First-principles data

tetragonal VCoNi2 (P4/mmm) was studied in r2SCAN+SOC, where its orbital magnetic moment of vanadium with spins along c equals -0.014 μB, its orbital moment of V for a-axis magnetisation equals -0.008 μB and its orbital moment of Co for a-axis magnetisation equals 0.038 μB.

Co2ZnAl (P4/mmm) was studied in r2SCAN+SOC, where its μ_orb of Co (spins ∥ [110]) equals 0.048 μB.